DFT results

formula	space group	method	remark	adsorption energy of H less that of CO by r2SCAN [eV]
Pt2GeSi	Pmn2_1, orthorhombic	r2SCAN	+0.67 eV on another face	-0.09